## Mg2AgGa2 (space group P4/mbm)
DFT-r2SCAN results
Ga-site Vzz: -1.62 ×10²¹ V/m²
Ga-site field-gradient asymmetry parameter: 0.26
magnitude of e²qQ/h at the Ga site: 6.71 MHz
position of the highest-frequency peak in the gallium NQR spectrum: 3.40 MHz

## Fe2Mo3O8 (space group No. 36)
r²SCAN+U results
number of 3d electrons per iron atom in filled states: 6.2
Fe 3d-band center vs. VBM (occupied states): -3.46 eV
number of 4d electrons per molybdenum atom in filled states: 3.9
Mo 4d-band center vs. VBM (occupied states): -4.15 eV
number of 2p electrons per oxygen atom in filled states: 4.9
O 2p-band center vs. VBM (occupied states): -4.63 eV

## Mg12W11SeO48 (space group No. 5)
r²SCANh results
calculated Eg: 4.09 eV

## CsSc5S8 (space group No. 12)
MACE-MPA-0 (machine-learned potential) results
isotropic shear modulus μ (Hill approximation): 27.51 GPa
VRH Young's modulus: 68.44 GPa
ν_VRH: 0.244
polycrystalline longitudinal sound velocity: 5.107 km/s
shear sound speed (polycrystalline): 2.972 km/s
θD^el: 343.2 K

## body-centered tetragonal In, -2% [001] uniaxial strain
BLYP results
remark: doubtful
strain energy: 0.249 meV atom⁻¹
tension-positive uniaxial stress: -0.038 GPa

## Ca2AlF8 (space group No. 12)
DFT-r2SCAN results
energy above the convex hull: 61 meV atom⁻¹
cohesion energy: 5.01 eV atom⁻¹
density: 3.11 g/cm³

## low clinoenstatite MgSiO3, antisite Si on the Mg sublattice (SiMg), site multiplicity 4, Wyckoff letter e, coordinates 0.24 0.01 0.46
DD-RSH-CAM results
remark: further charges may be stable
zero-phonon line (ZPL) for hole capture at q = +1: 6.02 eV
dFC (hole capture, initial charge state +1): 2.59 eV
average phonon energy for hole capture in charge state +1: 70 meV
lower bound on the HR factor for hole capture at charge +1: 36.8
classical barrier for nonradiative hole capture in charge state +1: 1.13 eV
PL band maximum ħω_max for radiative capture of a VBM hole in charge state +1: 3.43 eV

## Ag3(SeO4)F (space group P-43m), holes
HSE06 + spin-orbit coupling results
thermoelectric power (TEP) at 900 K with doping of 1e+18 per cubic centimetre: 844 μV K⁻¹
thermoelectric power (TEP) at 900 K with doping of 1e+19 per cubic centimetre: 646 μV K⁻¹
thermoelectric power (TEP) at 900 K with doping of 1e+20 per cubic centimetre: 448 μV K⁻¹
thermoelectric power (TEP) at 900 K with doping of 1e+21 per cubic centimetre: 259 μV K⁻¹

## C16H13BF2O3 (space group No. 2)
r²SCAN+rVV10 results
calculated minimum direct band gap: 1.97 eV

## cubic Fe3O4
DFT-PBEsol results
net spin moment: 0.57 Bohr magnetons per atom
experiment: saturation moment per atom 0.586 μB (magnetite, 0 K)

## Ca3Al2N4 (space group C2/c), Ca vacancy, site 4e at 0 0.1 0.25
DFT-HSE06 results
(−/2−) charge transition level above the VBM: 0.62 eV
(−/2−) charge transition level below the CBM: 3.12 eV

## La2Pd3Ga2 (space group No. 63)
DFT-r2SCAN results
single-crystal elastic constant C44: 13.8 GPa
single-crystal elastic constant C55: 49.7 GPa
single-crystal elastic constant C66: 2.2 GPa

## BaPdSn (space group No. 14)
DFT-r2SCAN results
worst-axis resistivity scaling figure of merit ρ0 × λ: 78.1 ×10⁻¹⁶ Ω m²

## Sn6Sb2AsTe3 (space group C2/m)
r²SCAN+rVV10 results
number of 5s electrons per tin atom in filled states: 1.7
barycentre of the filled part of the Sn 5s band referenced to the Fermi energy: -6.56 eV
number of 5p electrons per tin atom in filled states: 2.1
number of 5s electrons per antimony atom in filled states: 1.6
barycentre of the filled part of the Sb 5s band referenced to the Fermi energy: -9.27 eV
number of 5p electrons per antimony atom in filled states: 3.4

## AgSbO3 (space group C2/m), at 300 K
DFT-r2SCAN results
median group velocity of heat-carrying phonons along the direction of highest thermal conductivity: 2.1 km/s
median relaxation time τ of the heat carriers in the direction of maximum thermal conductivity: 4.0 ps

## Zr2SiN (space group No. 194)
r²SCAN with the coupling to phonons results
electronic heat capacity coefficient calculated with r2SCAN, after any correction for spin-orbit interaction: 6.54 mJ/(mol K²)

## AlCr2VO6 (space group No. 146)
r²SCAN+U results
dE_g/dP: -4.1 meV/GPa
calculated dE_g/d ln V: 0.97 eV
calculated hydrostatic deformation potential of the lowest direct gap (dE/d ln V): 0.87 eV
logarithmic volume derivative of the magnetic moment: 0.26
bulk modulus (K): 236 GPa

## Ni4PdSe8 (space group No. 12)
DFT-r2SCAN results
bulk modulus K: 58 GPa

## Mg4CdS5 (space group I-4m2), Al on Mg's site, site 4e at 0 0 0.4
r²SCAN with HSE06 band edges results
(+/0) charge transition level above the VBM: 3.65 eV
(+/0) charge transition level below the CBM: 0.09 eV

## Zr2B (space group R-3m)
DFT-r2SCAN results
shear modulus: 65 GPa
Young's modulus E: 166 GPa

## Sr2IrO4 (space group P2/m)
DFT-HSE06 results
net spin moment: 0.14 Bohr magnetons per atom
experiment: Sr2IrO4 (I41/acd): saturation moment per atom 0.02 μB (weak ferromagnetic net moment from canted spins)

## Bi4MnFe3O12 (space group No. 1)
r²SCAN+U results
density: 8.27 g/cm³
signed distance to the hull of all other phases (positive above): 17 meV atom⁻¹

## PtAg3 (space group No. 221), +2% [111] uniaxial strain
PET-OMAD-S (machine-learned potential) results
volume: 16.2 Å³/atom

## Li2ZrF6 (space group No. 162)
DFT-HSE06 results
calculated smallest valence-to-conduction band gap at the same k-point: 9.138 eV

## Ba4O3F2 (space group No. 12), at T = 300 K
DFT-r2SCAN results
phononic part of the thermal conductivity: 1.6 W/m-K
isotope-pure lattice thermal conductivity (LTC): 1.6 W/m-K
lattice thermal conductivity including grain-boundary scattering (100 nm grains): 1.3 W/m-K
lattice contribution to the thermal diffusivity: 0.96 mm²/s
constant-volume heat capacity: 1.65 MJ/(m³ K)
mode-heat-capacity-weighted average anharmonic linewidth as a percentage of frequency: 6.9

## Mg2Cu3Al (space group No. 194)
DFT-r2SCAN results
hyperbolic spectral bandwidth Δ(ħω): 0.00 eV
average interband dielectric loss factor ε″ over the 800–2500 nm band: 50

## KGeVTe3 (space group No. 11)
r²SCAN+rVV10 results
ΔEf: -0.59 eV atom⁻¹

## Tm4O4(BO3)Cl (space group No. 14), antisite O on the Cl sublattice (OCl), growth conditions most conducive to defect formation
r²SCAN with HSE06 band edges results
formation energy E_f of the defect with charge +2 for a Fermi level at the top of the valence band: -0.21 eV
formation energy E_f of the defect with charge +1 for a Fermi level at the top of the valence band: 0.30 eV
formation energy E_f of the defect with charge 0 for a Fermi level at the top of the valence band: 2.05 eV
formation energy E_f of the defect with charge -1 for a Fermi level at the top of the valence band: 3.81 eV

## AlSnO3 (space group P-31m)
DFT-r2SCAN results
dE_g/dP: 85.2 meV/GPa
calculated dE_g/d ln V: -9.70 eV
calculated hydrostatic deformation potential of the lowest direct gap (dE/d ln V): -9.70 eV
bulk modulus (K): 114 GPa

## BaCo2(AsO4)2 (space group No. 148)
r²SCAN+U results
energy above the convex hull: 0.0 meV atom⁻¹
density: 5.19 g/cm³

## Li2Ir (space group No. 191)
DFT-PBEsol results
ΔEf: -0.13 eV atom⁻¹

## Pb3CdSe4 (space group No. 166)
LC-ωPBE results
calculated smallest valence-to-conduction band gap at the same k-point: 5.514 eV